Computed values

r2SCAN predicts that FeNi3 [Cmmm] has an energy above the convex hull of 70 meV atom⁻¹, a cohesive energy of 4.72 eV per atom, an electronic density of states at the Fermi level N(EF) of 0.79 per eV per atom, an unrenormalised electronic heat capacity coefficient of 7.44 mJ/(mol K²) and a calculated density of 8.86 g/cm³.
r2SCAN gives ScTi2N [Cmmm] an energy above the convex hull of 77 meV atom⁻¹, a cohesive energy of 5.57 eV per atom, an electronic density of states at the Fermi level N(EF) of 0.88 per eV per atom, an unrenormalised electronic heat capacity coefficient of 8.24 mJ/(mol K²) and a calculated density of 4.25 g/cm³.
r2SCAN predicts that Y3ScSn2 [Ibam] has an energy above the convex hull of 47 meV atom⁻¹, a cohesive energy of 4.54 eV per atom, an electronic density of states at the Fermi level N(EF) of 0.62 per eV per atom, an unrenormalised electronic heat capacity coefficient of 8.82 mJ/(mol K²), a calculated density of 5.46 g/cm³ and a ΔHf (incl. SOC) of -0.723 eV per atom.
r2SCAN predicts that YTiCo [P4/nmm] has an energy above the convex hull of 150 meV atom⁻¹, a cohesive energy of 4.63 eV per atom, an electronic density of states at the Fermi level N(EF) of 1.34 per eV per atom, an unrenormalised electronic heat capacity coefficient of 9.51 mJ/(mol K²) and a calculated density of 5.73 g/cm³.
r2SCAN gives Sr3Au3Zn8 [C2/m] an energy above the convex hull of 49 meV atom⁻¹, a cohesive energy of 2.37 eV per atom, an electronic density of states at the Fermi level N(EF) of 0.41 per eV per atom, an unrenormalised electronic heat capacity coefficient of 13.6 mJ/(mol K²), a calculated density of 8.10 g/cm³ and a ΔHf (incl. SOC) of -0.417 eV per atom.
r2SCAN gives Zr6CoSi2 [P-62m] an energy above the convex hull of 75 meV atom⁻¹, a cohesive energy of 5.90 eV per atom, an electronic density of states at the Fermi level N(EF) of 1.18 per eV per atom, an unrenormalised electronic heat capacity coefficient of 25.02 mJ/(mol K²) and a calculated density of 6.37 g/cm³.
r2SCAN gives Ti3PtAl2C [Fd-3m] an energy above the convex hull of 0.0 meV atom⁻¹, a cohesive energy of 5.89 eV per atom, an electronic density of states at the Fermi level N(EF) of 0.85 per eV per atom, an unrenormalised electronic heat capacity coefficient of 13.93 mJ/(mol K²), a calculated density of 6.88 g/cm³ and a ΔHf (incl. SOC) of -0.959 eV per atom.
r2SCAN gives NaCu4As2 [R-3m] an energy above the convex hull of 2 meV atom⁻¹, a cohesive energy of 3.39 eV per atom, an electronic density of states at the Fermi level N(EF) of 0.28 per eV per atom, an unrenormalised electronic heat capacity coefficient of 4.62 mJ/(mol K²) and a calculated density of 6.26 g/cm³.
r2SCAN predicts that Sc6AsS3 [P21/m] has an energy above the convex hull of 35 meV atom⁻¹, a cohesive energy of 5.16 eV per atom, an electronic density of states at the Fermi level N(EF) of 0.57 per eV per atom, an unrenormalised electronic heat capacity coefficient of 13.5 mJ/(mol K²) and a calculated density of 3.72 g/cm³.
r2SCAN gives IrZnSn [P4/nmm] an energy above the convex hull of 67 meV atom⁻¹, a cohesive energy of 4.18 eV per atom, an electronic density of states at the Fermi level N(EF) of 0.27 per eV per atom, an unrenormalised electronic heat capacity coefficient of 1.92 mJ/(mol K²), a calculated density of 11.61 g/cm³ and a ΔHf (incl. SOC) of -0.213 eV per atom.
r2SCAN gives Ca3Pd4Si2 [C2/m] an energy above the convex hull of 63 meV atom⁻¹, a cohesive energy of 4.33 eV per atom, an electronic density of states at the Fermi level N(EF) of 0.38 per eV per atom, an unrenormalised electronic heat capacity coefficient of 8.01 mJ/(mol K²) and a calculated density of 5.48 g/cm³.
r2SCAN gives Ta6Fe5Co [Immm] an energy above the convex hull of 43 meV atom⁻¹, a cohesive energy of 6.39 eV per atom, an electronic density of states at the Fermi level N(EF) of 0.62 per eV per atom, an unrenormalised electronic heat capacity coefficient of 17.5 mJ/(mol K²), a calculated density of 13.72 g/cm³ and a ΔHf (incl. SOC) of -0.085 eV per atom.
r2SCAN gives Au3Ge2Sb2 [C2/m] an energy above the convex hull of 90 meV atom⁻¹, a cohesive energy of 3.25 eV per atom, an electronic density of states at the Fermi level N(EF) of 0.33 per eV per atom, an unrenormalised electronic heat capacity coefficient of 5.53 mJ/(mol K²), a calculated density of 10.21 g/cm³ and a ΔHf (incl. SOC) of 0.033 eV per atom.
r2SCAN+rVV10 predicts that CmPdBi [F-43m] has an energy above the convex hull of 0.0 meV atom⁻¹, a cohesive energy of 4.64 eV per atom, an electronic density of states at the Fermi level N(EF) of 0.003 per eV per atom, an unrenormalised electronic heat capacity coefficient of 0.008 ×10⁻⁴ k_B/K per atom, a calculated density of 12.17 g/cm³ and a total magnetic moment of 0.00 μB per formula unit.
r2SCAN predicts that MoNi4Rh [F-43m] has an energy above the convex hull of 41 meV atom⁻¹, a cohesive energy of 4.99 eV per atom, an electronic density of states at the Fermi level N(EF) of 0.85 per eV per atom, an unrenormalised electronic heat capacity coefficient of 11.94 mJ/(mol K²) and a calculated density of 10.27 g/cm³.
r2SCAN gives Hf2MnRh [P4/mmm] an energy above the convex hull of 4 meV atom⁻¹, a cohesive energy of 5.89 eV per atom, an electronic density of states at the Fermi level N(EF) of 0.21 per eV per atom, an unrenormalised electronic heat capacity coefficient of 1.92 mJ/(mol K²), a calculated density of 13.14 g/cm³ and a ΔHf (incl. SOC) of -0.554 eV per atom.
r2SCAN+rVV10 predicts that PbSe3 [Pnma] has an energy above the convex hull of 99 meV atom⁻¹, a cohesive energy of 3.04 eV per atom, an electronic density of states at the Fermi level N(EF) of 0.013 per eV per atom, an unrenormalised electronic heat capacity coefficient of 0.12 mJ/(mol K²), a calculated density of 6.48 g/cm³ and a ΔHf (incl. SOC) of -0.186 eV per atom.
r2SCAN predicts that Hf5Zr2N2 [C2/m] has an energy above the convex hull of 99 meV atom⁻¹, a cohesive energy of 6.70 eV per atom, an electronic density of states at the Fermi level N(EF) of 0.86 per eV per atom, an unrenormalised electronic heat capacity coefficient of 18.27 mJ/(mol K²), a calculated density of 11.2 g/cm³ and a ΔHf (incl. SOC) of -0.838 eV per atom.
r2SCAN predicts that ZrCu4Si2 [P42/mnm] has an energy above the convex hull of 0.0 meV atom⁻¹, a cohesive energy of 4.76 eV per atom, an electronic density of states at the Fermi level N(EF) of 0.33 per eV per atom, an unrenormalised electronic heat capacity coefficient of 5.53 mJ/(mol K²) and a calculated density of 7.10 g/cm³.
r2SCAN+rVV10 gives Ag3RuBr7 [Cm] an energy above the convex hull of 59 meV atom⁻¹, a cohesive energy of 2.76 eV per atom, an electronic density of states at the Fermi level N(EF) of 0.11 per eV per atom, an unrenormalised electronic heat capacity coefficient of 2.9 mJ/(mol K²) and a calculated density of 5.65 g/cm³.
r2SCAN predicts that LaPdScSe3 [P21/m] has an energy above the convex hull of 40 meV atom⁻¹, a cohesive energy of 5.05 eV per atom, an electronic density of states at the Fermi level N(EF) of 0.04 per eV per atom, an unrenormalised electronic heat capacity coefficient of 0.48 mJ/(mol K²) and a calculated density of 6.43 g/cm³.
r2SCAN gives Fe2Pt [Immm] an energy above the convex hull of 32 meV atom⁻¹, a cohesive energy of 5.22 eV per atom, an electronic density of states at the Fermi level N(EF) of 0.55 per eV per atom, an unrenormalised electronic heat capacity coefficient of 3.87 mJ/(mol K²), a calculated density of 12.71 g/cm³ and a ΔHf (incl. SOC) of -0.212 eV per atom.
r2SCAN gives MgPd3Au [C2/c] an energy above the convex hull of 10 meV atom⁻¹, a cohesive energy of 3.92 eV per atom, an electronic density of states at the Fermi level N(EF) of 0.35 per eV per atom, an unrenormalised electronic heat capacity coefficient of 4.20 mJ/(mol K²), a calculated density of 11.46 g/cm³ and a ΔHf (incl. SOC) of -0.435 eV per atom.
r2SCAN predicts that Hf4N3 [C2/m] has an energy above the convex hull of 63 meV atom⁻¹, a cohesive energy of 7.32 eV per atom, an electronic density of states at the Fermi level N(EF) of 0.38 per eV per atom, an unrenormalised electronic heat capacity coefficient of 6.23 mJ/(mol K²), a calculated density of 13.54 g/cm³ and a ΔHf (incl. SOC) of -1.634 eV per atom.
r2SCAN gives La2YIn3 [P4/mmm] an energy above the convex hull of 18 meV atom⁻¹, a cohesive energy of 3.83 eV per atom, an electronic density of states at the Fermi level N(EF) of 0.47 per eV per atom, an unrenormalised electronic heat capacity coefficient of 6.60 mJ/(mol K²) and a calculated density of 6.69 g/cm³.
r2SCAN gives CrCuAl [P4/nmm] an energy above the convex hull of 59 meV atom⁻¹, a cohesive energy of 3.80 eV per atom, an electronic density of states at the Fermi level N(EF) of 0.49 per eV per atom, an unrenormalised electronic heat capacity coefficient of 3.48 mJ/(mol K²) and a calculated density of 6.18 g/cm³.
r2SCAN gives Hf2AuC [P63/mmc] an energy above the convex hull of 66 meV atom⁻¹, a cohesive energy of 6.72 eV per atom, an electronic density of states at the Fermi level N(EF) of 0.74 per eV per atom, an unrenormalised electronic heat capacity coefficient of 7.00 mJ/(mol K²), a calculated density of 14.35 g/cm³ and a ΔHf (incl. SOC) of -0.794 eV per atom.
r2SCAN predicts that Ag7In2Ga2 [C2/m] has an energy above the convex hull of 66 meV atom⁻¹, a cohesive energy of 2.75 eV per atom, an electronic density of states at the Fermi level N(EF) of 0.26 per eV per atom, an unrenormalised electronic heat capacity coefficient of 6.6 mJ/(mol K²) and a calculated density of 9.05 g/cm³.
r2SCAN gives Ti2WCu [Fm-3m] an energy above the convex hull of 102 meV atom⁻¹, a cohesive energy of 5.32 eV per atom, an electronic density of states at the Fermi level N(EF) of 0.72 per eV per atom, an unrenormalised electronic heat capacity coefficient of 6.84 mJ/(mol K²), a calculated density of 9.52 g/cm³ and a ΔHf (incl. SOC) of 0.007 eV per atom.
r2SCAN gives Y2MgAl3 [P63/mmc] an energy above the convex hull of 25 meV atom⁻¹, a cohesive energy of 3.90 eV per atom, an electronic density of states at the Fermi level N(EF) of 0.69 per eV per atom, an unrenormalised electronic heat capacity coefficient of 9.72 mJ/(mol K²) and a calculated density of 3.67 g/cm³.
r2SCAN predicts that Pd5CuGa6 [Cmmm] has an energy above the convex hull of 96 meV atom⁻¹, a cohesive energy of 3.92 eV per atom, an electronic density of states at the Fermi level N(EF) of 0.26 per eV per atom, an unrenormalised electronic heat capacity coefficient of 7.4 mJ/(mol K²) and a calculated density of 9.76 g/cm³.
r2SCAN gives ZrRh2 [Pnma] an energy above the convex hull of 22 meV atom⁻¹, a cohesive energy of 6.33 eV per atom, an electronic density of states at the Fermi level N(EF) of 0.53 per eV per atom, an unrenormalised electronic heat capacity coefficient of 3.72 mJ/(mol K²) and a calculated density of 10.23 g/cm³.